DFT results

Formula, Symmetry, Functional, Phonon energy ħω below which 50% of the resistivity ρ(77 K) arises [meV]
o-MAX AlC2Mo2Ti, -, r²SCAN, 21
O12Sr3Ta4, "Im-3, cubic", r²SCAN, 17
AuInN2Ti4, "P-6m2, hexagonal", r²SCAN, 10
C2CoSc, "P4/nmm, tetragonal", r²SCAN, 24
L12 Ga3Lu, -, r²SCAN, 12
Ga3Ho, "Pm-3m, cubic", r²SCAN, 11
AgMg2Sc2, "I4/mmm, tetragonal", r²SCAN, 5.2
orthorhombic GeRh, -, r²SCAN, 8.9
IrPt2Sn3Y3, "P-62m, hexagonal", PBEsol with spin–orbit coupling, 12
Ca3Mg4Ga4, Immm, r²SCAN, 11
TiW7, "Im-3m, cubic", r²SCAN, 19
BiMgZr, "P4/nmm, tetragonal", PBEsol with spin–orbit coupling, 16
CuGeAsTe, R3m, PBEsol with spin–orbit coupling, 8.4
MgZr4Rh, P4/mmm, r²SCAN, 10
CaPtSi3, "I4mm, tetragonal", PBEsol with spin–orbit coupling, 15
PdP3, Im-3, r²SCAN, 18